Computed values

r2SCAN gives Pd6InBi11 (space group Pmm2) a ΔEf of -0.22 eV atom⁻¹.
r²SCAN with HSE06's shift predicts that amorphous Ta-Zr-Hf-O (cation ratio Ta:Zr:Hf = 69:25:6) (remark: a learned potential made the glass) has a computed Tauc gap of 4.686 eV and a refractive index n at λ = 633 nm of 2.143.
r2SCAN gives rhombohedral Sr4Ag2In intermetallic (space group R-3m, No. 166) a real part of the dielectric function at 633 nm of -8.3 and a dielectric loss factor ε″ at 633 nm wavelength of 6.5.
r²SCAN+rVV10 with HSE06 band edges gives a film of Ir(111) on ThO2(110) a Schottky barrier Φn of 3.51 eV.
r2SCAN predicts that trigonal InGa3P2As2 (space group P3m1, No. 156) (at 1 GPa) has a frequency of the lowest Γ-point optical mode (negative values denote imaginary frequencies) of 48.08 1/cm.
r2SCAN predicts that tetragonal PrCo2B2C (space group I4/mmm, No. 139) has an elastic tensor component C11 of 283 GPa, an elastic tensor component C12 of 139 GPa, an elastic tensor component C13 of 105 GPa, an elastic tensor component C33 of 273 GPa, an elastic tensor component C44 of 66.9 GPa and an elastic tensor component C66 of 147 GPa.
r²SCAN with HSE06 band edges gives a Cl-for-O substitution in alpha-gallium phosphate (Wyckoff position 6c at (0.13, 0.73, 0.8), growth conditions giving the defect its lowest formation energy) an E_form (EF at midgap) of 0.98 eV.
r2SCAN predicts that tetragonal MgB2O(OH)6 (space group P42/n, No. 86) has an elastic tensor component C16 of -0.9 GPa.
r2SCAN predicts that orthorhombic Y2Au5Al8Si2 (yttrium gold aluminum silicide) (space group Cmmm, No. 65) has a volume-normalised absorption cross-section of a small spherical particle in water over 400–700 nm of 20 μm²/μm³ and a volume-normalised absorption cross-section of a small spherical particle in water over 700–1350 nm of 5.2 μm²/μm³.
HSE06 predicts that Ga2AlBP4 (space group P3m1) (+3% biaxial strain in the (10-10) plane, other dimensions held) has a frequency of the lowest Γ-point optical mode (negative values denote imaginary frequencies) of 77.13 1/cm.
r2SCAN gives orthorhombic HoCoSi2 (holmium cobalt silicide) (space group Cmcm, No. 63) (remark: 4f levels left out) a computed energy gap of 0.00 eV.
r2SCAN gives Sc3PdGaAl2Ge2 (space group Amm2) a scandium 3d density of states at the Fermi energy per eV per scandium atom of 0.67, a palladium 4d density of states at the Fermi energy per eV per palladium atom of 0.24, a gallium 4s density of states at the Fermi energy per eV per gallium atom of 0.074, a gallium 4p density of states at the Fermi energy per eV per gallium atom of 0.24, an aluminum 3p density of states at the Fermi energy per eV per aluminum atom of 0.21 and a germanium 4s density of states at the Fermi energy per eV per germanium atom of 0.029.
r²SCAN+rVV10 gives monoclinic NbCl4 (niobium tetrachloride) (space group C2/m, No. 12) (T = 600 K) an ω at 50% κph accumulation of 52 1/cm and an ω at 90% κph accumulation of 187 1/cm.
r²SCAN+U predicts that tetragonal BiMnO4 (bismuth manganese oxide) (space group I41/amd, No. 141) has an incompressibility of 117 GPa.
r²SCAN+D3(BJ) gives a sheet of Hf3TiS2Se6 (space group C2) (2 layers) a cleaving energy of 0.39 J/m^2.
SevenNet-0 (machine-learned potential) predicts that tetragonal Sr5Pd intermetallic (space group P4/mmm, No. 123) has a volume per atom of 43.8 Å³ per atom.
r²SCAN+D3(BJ) gives CuCOBr (space group Pmn21) a frequency of the lowest Γ-point optical mode (negative values denote imaginary frequencies) of 57.10 1/cm.
r2SCAN gives trigonal MgZnAsBr (space group P-3m1, No. 164) a G of 14 GPa and an E-modulus of 35 GPa.
r2SCAN predicts that monoclinic AgVAsO6 (space group C2/c, No. 15) (T = 300 K) has a median group velocity of heat-carrying phonons along the direction of lowest thermal conductivity of 1.6 km/s and a median lifetime of phonons carrying heat along the worst-conducting direction of 13 ps.
r²SCAN + SOC gives CB electrons in orthorhombic Al2TiO5 (aluminum titanate) (space group Cmc21, No. 36) a Seebeck coefficient (1e+18 cm⁻³ doping, 300 K) of -737 μV/K, a Seebeck coefficient (1e+19 cm⁻³ doping, 300 K) of -539 μV/K, a Seebeck coefficient (1e+20 cm⁻³ doping, 300 K) of -342 μV/K and a Seebeck coefficient (1e+21 cm⁻³ doping, 300 K) of -151 μV/K.
r²SCAN+rVV10 with HSE06 band edges predicts that interstitial Se in Sb4Se3S3 (space group Pmc21) (in the growth that favours it most) (remark: further charges may be stable) has a defect formation energy at the valence band maximum (q = +4) of -0.45 eV, a defect formation energy at the valence band maximum (q = +3) of -0.36 eV, a defect formation energy at the valence band maximum (q = +2) of 0.26 eV and a defect formation energy at the valence band maximum (q = +1) of 1.13 eV.
r2SCAN gives hexagonal VMoSi (vanadium molybdenum silicide) (space group P-62m, No. 189) a volume per atom of 13.7 Å³ per atom.
r²SCAN+rVV10 predicts that Fm-3m Al(111) grown on Pnma BiF3(100) (remark: this method failed a lab check: work of separation) has a work of separation of 1.15 J/m^2.
r2SCAN gives Au2In3Al (space group P-4m2) a color coordinate L* of 82, a redness (a*) of -4, a CIELAB b* of -12 and a chroma (C*ab) of 13.